Computed values

Q: What does PET-MAD-S 1.6 (machine-learned potential) give for AlBNP (space group P3m1)?
A: The cell volume (Z = 1) is 45.97 Å³.

Task: estimate the HSE06 result for InAu4Ni (space group P4/mmm).
Answer: volume of the unit cell 102.2 Å³ and number of atoms in the cell 6

Task: estimate the MACE-MPA-0 (machine-learned potential) result for Si5C (space group P3m1).
Answer: volume of the conventional unit cell (6 atoms) 102.3 Å³

Task: estimate the PET-OMat-S (machine-learned potential) result for GdS2 (space group P2_1/c).
Answer: unit cell volume 249.0 Å³ and number of formula units Z 4

Q: What does r²SCAN+rVV10 give for TiO4C (space group R-3m)?
A: The unit cell volume (hexagonal axes, Z = 3) is 239.0 Å³ and the volume per atom is 13.28 Å³.

Task: estimate the HISS result for Ta3ZrBe8 (space group Fmmm).
Answer: volume of the conventional unit cell (Z = 4) 563.1 Å³

Task: estimate the AM05 result for RhCaGeSi2 (space group I4mm).
Answer: volume of the conventional unit cell 175.9 Å³ and number of formula units Z 2

Q: What does r²SCAN+rVV10 give for Co2Sb2Se5 (space group Pmn2_1)?
A: The unit cell volume is 1522 Å³, the number of atoms in the cell is 72 and the volume per atom is 21.14 Å³.

Task: estimate the PBEsol result for Al5Co4V (space group P4/mmm).
Answer: cell volume V (10 atoms) 117.9 Å³

Q: What does HSE06+D3 give for KO2H3 (space group P2_1/c)?
A: The volume of the unit cell is 121.4 Å³ and the number of formula units Z is 2.

Task: estimate the PET-MAD-S 1.6 (machine-learned potential) result for ZnMgSi2Sb4 (space group I-4).
Answer: volume of the conventional unit cell (16 atoms) 460.9 Å³ and volume per atom 28.80 Å³

Task: estimate the r²SCAN+rVV10 result for GaTaOCl4 (space group C2).
Answer: cell volume V 318.7 Å³ and number of atoms in the cell 14